According to r2SCAN+rVV10, hexagonal TiSe(10-10)/α-CaF2(111) (remark: this method failed a lab check: work of separation) has an interfacial work of separation of 0.536 J/m².

At the DFT-r2SCAN level, LiInW2O8 (lithium indium double tungstate) (C2/c) shows a C44 of 65.3 GPa, a C55 of 61.0 GPa, a C66 of 34.1 GPa, a C15 of 6.6 GPa, a C25 of -1.5 GPa and a C35 of 12.4 GPa.